crystal, symmetry, system, method, remark, result
Ba3P6O6N8, P-3, "Sm incorporated on the Ba sublattice (SmBa), at (0, 0, 0), Wyckoff 1a", r²SCAN with HSE06 band edges, 4f levels left out, (−/+) defect level above the top of the valence band 3.41 eV; (−/+) defect level below the bottom of the conduction band 2.62 eV; (3−/−) defect level above the top of the valence band 3.93 eV
hexagonal TaB2(10-12) on a cubic MgTe2(100) substrate, -, -, r²SCAN+rVV10, -, closest atomic contact across the interface 2.53 angstrom; interface dipole potential -0.43 eV
BiCuHfS4, Imma, -, DFT (r2SCAN), -, modulus of elasticity in shear 33.4 GPa; E-modulus 86.4 GPa; negative ratio of transverse to axial strain 0.29; ρ 6.21 g cm⁻³; bulk modulus under hydrostatic loading 69.2 GPa; universal anisotropy 0.24
Ag2HgGeS4, Pc, -, DFT (r2SCAN), -, Vzz(Ge) 0.67 ×10²¹ V/m²; EFG asymmetry parameter η at the Ge site 0.19; magnitude of the Ge quadrupole coupling constant 3.19 MHz; highest pure quadrupole resonance frequency of germanium 0.530 MHz
LaCO, C2/m, -, DFT (PBEsol), -, calculated largest gap near EF 2.895 eV; calculated E_LUMO − E_HOMO 2.895 eV
CdGa4Sb4Se, R3m, conduction electrons, HSE06 + spin-orbit coupling, -, maximum power factor per unit relaxation time (PF/τ) at 300 K 8.8 ×10¹⁰ W/(m K² s); maximum power factor per unit relaxation time (PF/τ) at 600 K 29 ×10¹⁰ W/(m K² s); maximum power factor per unit relaxation time (PF/τ) at 900 K 57 ×10¹⁰ W/(m K² s)
Gd2SnAt2, P-3m1, -, r²SCAN+rVV10, -, E above hull 0.0 meV atom⁻¹; ρ 7.57 g cm⁻³; formation energy with SOC -1.049 eV atom⁻¹
"a-Al–Hf–O (25 at.% Al, 12.5 at.% Hf and 62.5 at.% O)", -, Sn incorporated on the Hf site (SnHf), hybrid DFT (HSE06), this method failed its lab check; a learned potential made the glass; the carrier often lies away from the defect, standard deviation of the (+1/0) trap level above EV among sites 0.23 eV
La4NiBi2(2 1 0), I-42d, spin-paired calculation, DFT (PBEsol), -, surface energy γ 0.83 J/m²
Mg2GdPd, I4/mmm, -, DFT (PBEsol), -, electronic density of states near the Fermi level (within about 0.4 eV) 0.918 states/eV per atom; highest Γ-point phonon frequency of the simulation cell 263.5 cm^-1; maximum atom-resolved spin moment 7.174 μB
CuZnSiPSe2, I-42d, -, r²SCAN+rVV10, -, formation energy -0.44 eV atom⁻¹
Ag2CdSiSe2S2, Fmm2, -, DFT (r2SCAN), -, square root of the a-axis mean-square displacement of Ag at 298 K 0.227 angstrom; root-mean-square displacement of silver atoms along b at 298 K 0.191 angstrom; rms vibrational amplitude of silver in the c direction at 298 K 0.179 angstrom; square root of the a-axis mean-square displacement of Cd at 298 K 0.146 angstrom; root-mean-square displacement of cadmium atoms along b at 298 K 0.138 angstrom; rms vibrational amplitude of cadmium in the c direction at 298 K 0.165 angstrom
SnN2, Pa-3, -, DFT (r2SCAN), -, magnetic moment per atom 0.00 μB per atom
TiZn16, Cmcm, -, DFT (r2SCAN), -, titanium 3d density of states at the Fermi energy per eV per titanium atom 1.14; zinc 3d density of states at the Fermi energy per eV per zinc atom 0.006
CdGaPS, R3m, Li on Cd's site, r²SCAN with HSE06 band edges, further charges may be stable, emission FWHM at 300 K for electron capture in charge state 0 0.43 eV
PdZrS2, P3m1, -, r²SCAN+rVV10, -, formation energy -1.27 eV atom⁻¹
PtNb2Se6, C2/m, -, HSE06+D3(BJ), -, calculated energy band gap 0.00 eV
tetragonal TiAlN2(001) [rock salt (100)] on an orthorhombic Ti3B4(001) substrate, -, -, r²SCAN+rVV10, -, separation work 1.90 J/m²; closest atomic contact across the interface 2.39 angstrom; ΔΦ (TiAlN2 relative to Ti3B4) -2.15 eV
Cu4Al, P213, -, DFT (r2SCAN), -, root-mean-square displacement of Cu along one axis at 0 K 0.044 angstrom; root-mean-square displacement of Al along one axis at 0 K 0.049 angstrom
Mg3PdCu, Cmcm, -, DFT (r2SCAN), -, calculated energy band gap 0.00 eV
AgZnF6, P-31c, -, DFT (r2SCAN), -, phonon contribution to the Helmholtz free energy (T = 50 K) 48 meV atom⁻¹; phonon contribution to the Helmholtz free energy (T = 100 K) 46 meV atom⁻¹; phonon contribution to the Helmholtz free energy (T = 200 K) 33 meV atom⁻¹; phonon contribution to the Helmholtz free energy (T = 298 K) 11 meV atom⁻¹; phonon contribution to the Helmholtz free energy (T = 600 K) -95 meV atom⁻¹; phonon contribution to the Helmholtz free energy (T = 1000 K) -294 meV atom⁻¹
Mo2MnB2, P4/mbm, -, DFT (r2SCAN), -, magnetic moment per atom 0.00 μB per atom
SmSF, P4/nmm, conduction electrons, r²SCAN + spin-orbit coupling, -, maximum power factor per unit relaxation time (PF/τ) at 300 K 3.1 ×10¹⁰ W/(m K² s); maximum power factor per unit relaxation time (PF/τ) at 600 K 8.7 ×10¹⁰ W/(m K² s); maximum power factor per unit relaxation time (PF/τ) at 900 K 16 ×10¹⁰ W/(m K² s)
Heusler Co2HfGa(1 1 0), -, Co2HfGa termination above Co2HfGa, DFT (r2SCAN), -, surface energy γ 2.17 J/m²